crystal & symmetry & method & Drude plasma frequency [eV] & √⟨v_F²⟩ [×10⁵ m/s] & product of resistivity and mean free path [×10⁻¹⁶ Ω m²] & lowest Drude plasma frequency [eV] & highest plasma frequency ω_p in any direction [eV] & electrical resistivity times electron mean free path (ρ·λ) for transport along the best axis [×10⁻¹⁶ Ω m²] \\
\hline
Ba3MgZn3 & #63 & r2SCAN & 2.22 & 3.06 & 32.8 & 1.90 & 2.48 & 26.8 \\
Sr8ZnBi5 & #82 & r²SCAN+rVV10 & 0.75 & 2.55 & 262 & 0.74 & 0.78 & 250 \\
WCoNi2 & #119 & r2SCAN & 4.02 & 3.41 & 11.5 & 3.41 & 4.29 & 10.3 \\
ordered Sc3In0.25Al0.75 & #123 & r2SCAN & 2.59 & 2.91 & 23.6 & 2.42 & 2.67 & 22.1 \\